First-principles data

Compound	Space group	Case	Theory	Remark	Result	experiment
WRb₂F₇	C2/c	-	HSE06	-	theoretical E_g^dir 2.16 eV	-
Rh₅MnS₈	F4̄3m	-	r²SCAN	-	valence band edge splitting ΔE_v between spin channels 0.03 eV; opposite-spin conduction band edge above the CBM 0.47 eV	-
M-type TaGdO₄	-	-	PBEsol	-	ΔH_f -3.33 eV per atom	-
Rb₂Te₃	Pnma	Sb-for-Te substitution (Sb_Te), Wyckoff position 4c at (0.38, 0.25, 0.17)	HSE06	-	trap level E_t − E_v (0/-1) 0.96 eV; trap depth E_c − E_t (0/-1) 0.43 eV	-
cubic SnK₂Cl₆	Fm3̄m	-	r2SCAN+rVV10	-	ΔH_f -1.79 eV per atom	formation enthalpy = -1518 kJ/mol, or -1.748 eV/atom (single crystal, 298 K)
AuNa₃Te₂	I4₁32	at the lattice parameters of Ag₃AuTe₂	HSE06	-	theoretical bandgap 2.51 eV	-
MnZnS₂	P3m1	(101̄0) slab	r2SCAN+U	-	surface formation energy 0.53 J/m^2	-
SnMnCu₂Te₂Se₂	C2	-	r2SCAN+rVV10	-	theoretical E_g^dir 0.21 eV; theoretical band gap with SOC 0.17 eV	-
Ta₃HfC₄	Pm3̄m	-	r²SCAN	-	room-temperature resistivity 19.7 μΩ·cm	-
RuCo	Pmma	-	r2SCAN + SOC	-	magnetic anisotropy energy density 0.84 MJ/m³; magnetic anisotropy energy (MAE) 0.13 meV per magnetic atom	-
W₅Nb	Cmmm	He at an interstitial site (Heᵢ)	r²SCAN	-	lattice volume expansion due to a single helium interstitial 6.2 Å3; ΔM_tot of the cell on adding one He atom 0.00 μ_B	-
Ag₅YSr₂S₆	C2/m	-	r²SCAN	-	modulus of elasticity in shear 20.9 GPa; modulus of elasticity 56.3 GPa; Poisson coefficient 0.35; calculated density 5.34 g/cm³; bulk modulus (K) 61.5 GPa; universal elastic anisotropy (A_U) 1.7	-
GaPdO₂	P6₃/mmc	Si-for-Ga substitution (Si_Ga), 25% Si doping	PBEsol+DMFT	-	max. long-lived d moment (PM state) 0.337 μ_B; max. instantaneous d moment 0.877 μ_B	-
Cs2TlBiF6	Fm-3m	-	r²SCAN	-	per-atom electron population of the occupied Bi(6s) states 1.8; centre of gravity of the occupied Bi 6s states with respect to the top of the valence band -8.61 eV; per-atom electron population of the occupied Bi(6p) states 1.0; centre of gravity of the occupied Bi 6p states with respect to the top of the valence band -5.46 eV; per-atom electron population of the occupied F(2p) states 5.7; centre of gravity of the occupied F 2p states with respect to the top of the valence band -4.11 eV	-
Ti6O	P-31m	-	r²SCAN	metallic, and in good metals electrons carry most of the heat	electronic heat conductivity λ_e at 300 K by the Wiedemann–Franz–Lorenz law 11 W m⁻¹ K⁻¹; Pugh's ductility index (B/G) 2.05; longitudinal wave speed c_L 7.04 km/s; S-wave velocity V_S 3.83 km/s; average sound velocity 4.27 km/s; θ_Debye 513 K; κ_ph,min 1.3 W m⁻¹ K⁻¹	-
CH on MoS2	-	-	r2SCAN+rVV10 with HSE06 band edges	this method failed a lab check: barrier for holes	valence band offset (MoS₂ relative to CH) -0.852 eV	-